Calculated properties

[r2SCAN meta-GGA] CaAg₈Bi₃ (P3m1): average Bader charge of Ca = 1.42 e, average Bader charge of Ag = -0.18 e, average Bader charge of Bi = 0.00 e
[rVV10] ReWSe2Te2 (P3m1): bulk modulus = 39 GPa